DFT results

Compound  Space group  Method  Result  lab value
zinc-blende magnesium sulphide  -  DFT (PBEsol)  density 2.078 g/cm³; mean distance to the nearest neighbour 2.446 Å; lattice constant a 5.648 Å; mean distance from the Mg site to its 4 nearest neighbours 2.446 Å  a = 5.62 Å (zincblende); MgS (cubic, Fm-3m): density 2.68 g/cm³ (298 K)
monoclinic BiAg<sub>2</sub>Ca<sub>2</sub>As  P2<sub>1</sub>/m, no. 11  DFT (r2SCAN)  density 6.68 g/cm³; energy above competing phases 37 meV/atom; states at Fermi level 0.01 per eV per atom  -
MgCd  Pm-3m  DFT (r2SCAN)  density 5.42 g/cm³; energy above competing phases 18 meV/atom; cohesive energy 1.48 eV/atom; states at Fermi level 0.31 per eV per atom  -
rhombohedral Co<sub>6</sub>S<sub>7</sub>  R3m, no. 160  DFT (r2SCAN)  density 4.47 g/cm³; energy above competing phases 172 meV/atom; cohesive energy 4.13 eV/atom; states at Fermi level 0.43 per eV per atom  -
Ca2Al2(B2O5)(BO3)2  C2/c  DFT (r2SCAN)  density 3.28 g/cm³; energy above competing phases 73 meV/atom; cohesive energy 6.51 eV/atom  -
Ca(OH)2·H2O  Pmm2  r²SCAN+D3  density 2.29 g/cm³; energy above competing phases 149 meV/atom  -
cubic IrTiP  F-43m, no. 216  r²SCAN+rVV10  density 9.44 g/cm³; cohesive energy 6.40 eV/atom  -
Ca2CoFeO6  R-3  r²SCAN+U  density 4.57 g/cm³; energy above competing phases 59 meV/atom  -
cubic Zn<sub>4</sub>P<sub>6</sub>N<sub>12</sub>S  I-43m, no. 217  DFT (r2SCAN)  density 3.93 g/cm³; energy above competing phases -82 meV/atom; cohesive energy 4.45 eV/atom  density 3.86 g/cm³ (cubic, X-ray density from lattice parameter)
rhombohedral zirconium dichloride (ZrCl<sub>2</sub>)  R-3, no. 148  r²SCAN+D4  density 3.75 g/cm³; energy above competing phases 73 meV/atom  -
monoclinic Mo<sub>2</sub>MnO<sub>4</sub>  P2/m, no. 10  r²SCAN+U  density 5.97 g/cm³; energy above competing phases 150 meV/atom  -
tetragonal CsB(OH)<sub>4</sub>·2H<sub>2</sub>O  P-42<sub>1</sub>c, no. 114  DFT (r2SCAN)  density 2.63 g/cm³; energy above competing phases -12 meV/atom; cohesive energy 4.09 eV/atom  CsB(OH)4(H2O)2 (α, I-4): density 2.51 g/cm³